Simulation summary

r2SCAN gives TiWCr2 (Fm-3m) a CIELAB lightness of 80, a CIELAB a* of -2, a CIELAB b* (+ yellow, − blue) of -2 and a C* value in CIELAB color space of 3.
r2SCAN gives MoNiPt2 (I4/mmm) a CIELAB lightness of 83, a CIELAB a* of -1, a CIELAB b* (+ yellow, − blue) of -6 and a C* value in CIELAB color space of 6.
r2SCAN predicts that Ca2Pd3AuAs4 (P-4m2) has a CIELAB lightness of 74, a CIELAB a* of 6, a CIELAB b* (+ yellow, − blue) of 16 and a C* value in CIELAB color space of 18.
r2SCAN gives BaSrAuGa (Amm2) a CIELAB lightness of 73, a CIELAB a* of 2, a CIELAB b* (+ yellow, − blue) of 6 and a C* value in CIELAB color space of 6.
r2SCAN gives SmZn2Al2 (I4/mmm) a CIELAB lightness of 79, a CIELAB a* of 2, a CIELAB b* (+ yellow, − blue) of -2 and a C* value in CIELAB color space of 3.
r2SCAN gives CaMn6Ge6 (P6/mmm) a CIELAB lightness of 77, a CIELAB a* of 2, a CIELAB b* (+ yellow, − blue) of 4 and a C* value in CIELAB color space of 4.
r2SCAN gives CuAu9In2 (P4/mmm) a CIELAB lightness of 84, a CIELAB a* of 5, a CIELAB b* (+ yellow, − blue) of 8 and a C* value in CIELAB color space of 9.
r2SCAN gives Y3Ni2Ga7 (Cmmm) a CIELAB lightness of 78, a CIELAB a* of 4, a CIELAB b* (+ yellow, − blue) of 8 and a C* value in CIELAB color space of 9.
r2SCAN predicts that Y2MnGaC (P4/mmm) has a CIELAB lightness of 76, a CIELAB a* of -2, a CIELAB b* (+ yellow, − blue) of 1 and a C* value in CIELAB color space of 3.
r2SCAN predicts that LuAu2In (Fm-3m) has a CIELAB lightness of 91, a CIELAB a* of -3, a CIELAB b* (+ yellow, − blue) of 15 and a C* value in CIELAB color space of 15.
r2SCAN gives Ca2Zn (I4/mmm) a CIELAB lightness of 89, a CIELAB a* of -4, a CIELAB b* (+ yellow, − blue) of 19 and a C* value in CIELAB color space of 20.
r2SCAN predicts that SrPdGeN (P4/nmm) has a CIELAB lightness of 63, a CIELAB a* of 2, a CIELAB b* (+ yellow, − blue) of 0.00 and a C* value in CIELAB color space of 2.
r2SCAN gives Hf2Cd (I4/mmm) a CIELAB lightness of 78, a CIELAB a* of 3, a CIELAB b* (+ yellow, − blue) of 2 and a C* value in CIELAB color space of 4.
r2SCAN gives Y2Zn3Sn (Pmm2) a CIELAB lightness of 73, a CIELAB a* of 4, a CIELAB b* (+ yellow, − blue) of 4 and a C* value in CIELAB color space of 5.
r2SCAN gives PrPt2B2C (I4/mmm) a CIELAB lightness of 70, a CIELAB a* of 0.00, a CIELAB b* (+ yellow, − blue) of 1 and a C* value in CIELAB color space of 1.
r2SCAN predicts that Sc4Au2In5 (P2/m) has a CIELAB lightness of 78, a CIELAB a* of 1, a CIELAB b* (+ yellow, − blue) of 4 and a C* value in CIELAB color space of 4.
r2SCAN gives Ti2Rh9Pd (P4/mmm) a CIELAB lightness of 87, a CIELAB a* of 0.00, a CIELAB b* (+ yellow, − blue) of 2 and a C* value in CIELAB color space of 2.
r2SCAN gives Ca3LaGa4 (P4/mmm) a CIELAB lightness of 82, a CIELAB a* of 1, a CIELAB b* (+ yellow, − blue) of -1 and a C* value in CIELAB color space of 2.
r2SCAN predicts that RhPtBi2 (Pm) has a CIELAB lightness of 84, a CIELAB a* of 1, a CIELAB b* (+ yellow, − blue) of 1 and a C* value in CIELAB color space of 2.
r²SCAN+rVV10 gives SnIr2Te6 (C2/m) a CIELAB lightness of 75, a CIELAB a* of 0.00, a CIELAB b* (+ yellow, − blue) of -3 and a C* value in CIELAB color space of 3.
r2SCAN gives CaAuZnSi2 (I-4m2) a CIELAB lightness of 72, a CIELAB a* of 2, a CIELAB b* (+ yellow, − blue) of -6 and a C* value in CIELAB color space of 6.
r2SCAN gives Hf8Rh2O (C2/m) a CIELAB lightness of 78, a CIELAB a* of 0.00, a CIELAB b* (+ yellow, − blue) of 4 and a C* value in CIELAB color space of 4.
r2SCAN gives TbNiGe (Pnma) a CIELAB lightness of 71, a CIELAB a* of 2, a CIELAB b* (+ yellow, − blue) of 2 and a C* value in CIELAB color space of 3.
r2SCAN gives Sc5MgIr6 (Immm) a CIELAB lightness of 80, a CIELAB a* of 0.00, a CIELAB b* (+ yellow, − blue) of 23 and a C* value in CIELAB color space of 23.